First-principles data

We ran DFT-HSE06 on Rh4NbSc (No. 216) and found that its lowest optical phonon frequency at Γ (imaginary shown as negative) is -124.0 cm^-1.

We ran r²SCAN+rVV10 on lead selenide (No. 156) and found that its lowest optical phonon frequency at Γ (imaginary shown as negative) is 119.9 cm^-1.

When GaZn2AgBa (No. 44) (P = 3 GPa) is calculated with PET-OMAD-S (machine-learned potential), the lowest optical phonon frequency at Γ (imaginary shown as negative) is 47.83 cm^-1.

We ran PET-OMat-S (machine-learned potential) on α-ThSi2-type lanthanum disilicide (No. 141) and found that its lowest optical phonon frequency at Γ (imaginary shown as negative) is 107.8 cm^-1.

When Mg5CaAs4 (No. 164) (-4.5% (10-10) biaxial strain, out-of-plane dimension fixed) is calculated with MACE-MPA-0 (machine-learned potential), the lowest optical phonon frequency at Γ (imaginary shown as negative) is 70.91 cm^-1.

We ran DFT-r2SCAN on InTe (Fm-3m) (-3% uniaxial strain along [111], other dimensions held) and found that its lowest optical phonon frequency at Γ (imaginary shown as negative) is 89.92 cm^-1.

When BiCuSr (No. 187) is calculated with DFT-HSE06, the lowest optical phonon frequency at Γ (imaginary shown as negative) is 71.82 cm^-1.

We ran CHGNet 0.3.0 (machine-learned potential) on NbTa5C4 (No. 83) (P = 3 GPa) and found that its lowest optical phonon frequency at Γ (imaginary shown as negative) is 48.80 cm^-1.

When Fe2LaP2 (No. 139) (P = 6 GPa) is calculated with DFT-r2SCAN, the lowest optical phonon frequency at Γ (imaginary shown as negative) is 138.5 cm^-1.

When PdCaSi3 (No. 65) is calculated with DFT-PBEsol, the lowest optical phonon frequency at Γ (imaginary shown as negative) is -125.4 cm^-1.

We ran DFT-PBEsol on HfIr3 (Pm-3m) (+2.25% shear strain between [001] and [110]) and found that its lowest optical phonon frequency at Γ (imaginary shown as negative) is 127.3 cm^-1.

When SnAg2SeTe2 (No. 36) is calculated with PET-MAD-S 1.6 (machine-learned potential), the lowest optical phonon frequency at Γ (imaginary shown as negative) is 21.53 cm^-1, the orientation-averaged phonon thermal conductivity at room temperature is 0.573 W/mK and the isotopically pure lattice thermal conductivity κ_pure at room temperature, averaged over x, y and z is 0.574 W/mK.

When AlCaSbO (No. 186) is calculated with DFT-PBEsol, the lowest optical phonon frequency at Γ (imaginary shown as negative) is 55.95 cm^-1.

When Ag4Mg2CaSr5 (No. 139) (cell parameters taken from BaSr5Mg2Ag4) is calculated with SevenNet-l3i5 (machine-learned potential), the lowest optical phonon frequency at Γ (imaginary shown as negative) is 32.65 cm^-1.

We ran DFT-PBEsol on LiGaSTe (Cc) and found that its lowest optical phonon frequency at Γ (imaginary shown as negative) is 59.94 cm^-1, its one-third of the trace of the high-frequency dielectric tensor is 6.597 and its direction-averaged n(0) is 2.568.

We ran DFT-HSE06 on Al3BN2As2 (P3m1) and found that its lowest optical phonon frequency at Γ (imaginary shown as negative) is 64.01 cm^-1.

When RbBiSTe (R3m) is calculated with PET-OMat-S+D3(BJ) (machine-learned potential), the lowest optical phonon frequency at Γ (imaginary shown as negative) is 56.51 cm^-1, the orientation-averaged phonon thermal conductivity at room temperature is 1.610 W/mK, the κL perpendicular to c at room temperature is 1.766 W/mK, the c-axis component of the lattice thermal conductivity tensor at room temperature is 1.298 W/mK and the isotopically pure lattice thermal conductivity κ_pure at room temperature, averaged over x, y and z is 1.616 W/mK.

When Pt2AuMg3 (P4/mmm) (at 3 GPa) is calculated with DFT-r2SCAN, the lowest optical phonon frequency at Γ (imaginary shown as negative) is 65.08 cm^-1.

When ZnMgLa2N (No. 123) is calculated with HISS, the lowest optical phonon frequency at Γ (imaginary shown as negative) is -120.3 cm^-1.

When VWTiC3 (No. 156) is calculated with DFT-PBEsol, the lowest optical phonon frequency at Γ (imaginary shown as negative) is 119.2 cm^-1.

We ran MACE-MPA-0 (machine-learned potential) on PdNb4 (No. 12) and found that its lowest optical phonon frequency at Γ (imaginary shown as negative) is 87.74 cm^-1.

When ZnCdMg2Se2S2 (No. 5) is calculated with DFT-r2SCAN, the lowest optical phonon frequency at Γ (imaginary shown as negative) is 69.90 cm^-1, the one-third of the trace of the high-frequency dielectric tensor is 4.891 and the direction-averaged n(0) is 2.211.

We ran DFT-r2SCAN on In2Zr3Hf (No. 164) and found that its lowest optical phonon frequency at Γ (imaginary shown as negative) is 69.18 cm^-1.

When LaCsTe2 (No. 160) is calculated with DFT-r2SCAN, the lowest optical phonon frequency at Γ (imaginary shown as negative) is 46.38 cm^-1, the orientation-averaged phonon thermal conductivity at room temperature is 1.443 W/mK, the κL perpendicular to c at room temperature is 1.696 W/mK, the c-axis component of the lattice thermal conductivity tensor at room temperature is 0.935 W/mK and the isotopically pure lattice thermal conductivity κ_pure at room temperature, averaged over x, y and z is 1.447 W/mK.

We ran DFT-HSE06 on SnTaSe2 (No. 187) and found that its lowest optical phonon frequency at Γ (imaginary shown as negative) is 32.07 cm^-1.

We ran DFT-PBEsol on nickel monosilicide (No. 59) and found that its lowest optical phonon frequency at Γ (imaginary shown as negative) is 181.7 cm^-1.

We ran MACE-MPA-0 (machine-learned potential) on Co2YGe2 (No. 139) ((001) plane strained biaxially by +3%) and found that its lowest optical phonon frequency at Γ (imaginary shown as negative) is 101.4 cm^-1.

When AlGaZnSeS2Te (No. 1) is calculated with PET-OMat-S+D3(BJ) (machine-learned potential), the lowest optical phonon frequency at Γ (imaginary shown as negative) is 72.63 cm^-1.

When magnesium sesquicarbide (No. 12) (+2.4% uniaxial deformation along [001]) is calculated with DFT-HSE06, the lowest optical phonon frequency at Γ (imaginary shown as negative) is 234.1 cm^-1.

We ran MACE-MPA-0 (machine-learned potential) on NiAs-type SnIr (No. 194) and found that its lowest optical phonon frequency at Γ (imaginary shown as negative) is 94.75 cm^-1.

When CdHgZn4S6 (P3m1) is calculated with PET-OMat-S+D3(BJ) (machine-learned potential), the lowest optical phonon frequency at Γ (imaginary shown as negative) is 22.15 cm^-1.

When Zn4MgSe3Te2 (No. 8) is calculated with DFT-r2SCAN, the lowest optical phonon frequency at Γ (imaginary shown as negative) is 50.18 cm^-1, the one-third of the trace of the high-frequency dielectric tensor is 6.467 and the direction-averaged n(0) is 2.543.